{"compound": "monoclinic Na3Bi2UTe6", "space_group": "No. 12", "method": "r2SCAN+rVV10", "largest on-site spin moment (sphere-integrated) [μB]": 2.81}
{"compound": "monoclinic Co2Rh4Ir5", "space_group": "No. 12", "method": "r2SCAN", "largest on-site spin moment (sphere-integrated) [μB]": 2.06}